| Formula | Space group | System | Method | Remark | Result |
|---|---|---|---|---|---|
| β-zinc metaphosphate | - | - | r2SCAN meta-GGA | - | vibrational free energy (50 K) 96 meV/atom; vibrational free energy (100 K) 94 meV/atom; vibrational free energy (200 K) 84 meV/atom; vibrational free energy (298 K) 69 meV/atom; vibrational free energy (1000 K) -162 meV/atom |
| HgK2SiTe4 | I-42m | - | r2SCAN+rVV10 | - | hole mass (in the ab plane) 0.95 m_e; hole mass (along c) 0.87 m_e |
| Ru2CeGe2 | I4/mmm | - | r2SCAN meta-GGA | - | field gradient Vzz (Ru) 3.24 ×10²¹ V/m²; field gradient's asymmetry (Ru) 0.00; quadrupole coupling size (Ru) 36.0 MHz; highest NQR line (Ru) 10.8 MHz; field gradient Vzz (Ge) 7.45 ×10²¹ V/m²; field gradient's asymmetry (Ge) 0.00 |
| Ca3Mg2Zn7 | R-3m | - | r2SCAN meta-GGA | - | electrons per atom (filled shells, Zn 3d) 10; band centre from the Fermi level (filled shells, Zn 3d) -7.37 eV |
| Ni2Si on Si(001), with segregated Se | - | - | r2SCAN with HSE06 band edges | this method failed its lab check | electron barrier 0.35 eV; hole barrier 0.77 eV |
| PtSnO4 | Cmmm | -1.5% biaxial strain in the (100) plane | r2SCAN meta-GGA | - | energy relative to the unstrained cell 10.09 meV/atom; mean in-plane stress, positive in tension -9.708 GPa |
| Pb4Te2Br3Cl | Cm | - | r2SCAN+rVV10 | - | hole mass (harmonic mean over directions) 0.757 m_e; highest zone-centre vibration of the computed cell 154.8 cm⁻¹; energy of mixing from Pb2TeBr2 and Pb2TeCl2 in the R-3m structure 1.402 meV/atom |
| Ba3TiS5(001) (I4/mcm) covered by Nb3Te(100) (Pm-3n) | - | - | r2SCAN+rVV10 with HSE06 band edges | this method failed a lab check: a barrier's change between two metals on one substrate | electron barrier 0.248 eV; hole barrier 1.96 eV |
| Mo5Ge3 | P63/mcm | - | vdW-DF2 | - | lattice constant a 7.622 Å; lattice constant c 5.280 Å |
| C16H40Br6Mg4O5 | I-4 | - | r2SCAN+rVV10 | - | bulk modulus 10 GPa |
| Au2PbGeO4 | I222 | - | mBJ | - | theoretical band gap 1.37 eV |
| GaHf5 | Cmmm | (010) facet, 6.5 Å film | DFT-LDA | - | theoretical band gap 0.00 eV |